Calculated properties

Cu3Al with Zn on 1 of 6 Al sites
functional: DFT (r2SCAN)
volume change relative to the constituent elements: -3.81 %
ΔHf: -0.180 eV/atom
energy relative to the lowest-energy decomposition products: -0.0029 eV/atom

Au₃In:Ga (2 Ga_In per 6 In sites)
functional: DFT (r2SCAN)
volume change relative to the constituent elements: -5.30 %
ΔHf: -0.111 eV/atom
energy relative to the lowest-energy decomposition products: 0.021 eV/atom

co-substituted Cu₁₀Sn₃ (Au on 10/20 Cu sites, Zn on 2/6 Sn sites)
functional: DFT (r2SCAN)
remark: it fails the test of stability
volume change relative to the constituent elements: -3.61 %
ΔHf: -0.0540 eV/atom
energy relative to the lowest-energy decomposition products: 0.063 eV/atom

co-substituted Ni₂In (Cu on 3/16 Ni sites, Pb on 4/8 In sites)
functional: DFT (r2SCAN)
remark: it fails the test of stability
volume change relative to the constituent elements: -11.6 %
ΔHf: 0.0698 eV/atom
energy relative to the lowest-energy decomposition products: 0.15 eV/atom

PtAl:Pd (3 Pd_Pt per 12 Pt sites)
functional: DFT (r2SCAN)
volume change relative to the constituent elements: -6.96 %
ΔHf: -1.08 eV/atom
energy relative to the lowest-energy decomposition products: -0.013 eV/atom

co-substituted AuAl₂ (Pd on 3/7 Au sites, Sn on 3/14 Al sites)
functional: DFT (r2SCAN)
remark: it fails the test of stability
volume change relative to the constituent elements: 5.86 %
ΔHf: -0.483 eV/atom
energy relative to the lowest-energy decomposition products: 0.060 eV/atom

co-substituted Ni₁₃In₉ (Zn on 5/13 Ni sites, Pb on 3/9 In sites)
functional: DFT (r2SCAN)
remark: it fails the test of stability
volume change relative to the constituent elements: -8.48 %
ΔHf: -0.0373 eV/atom
energy relative to the lowest-energy decomposition products: 0.17 eV/atom

co-substituted CuSn (Zn on 3/10 Cu sites, Bi on 2/10 Sn sites)
functional: DFT (r2SCAN)
remark: it fails the test of stability
volume change relative to the constituent elements: -3.63 %
ΔHf: 0.00894 eV/atom
energy relative to the lowest-energy decomposition products: 0.066 eV/atom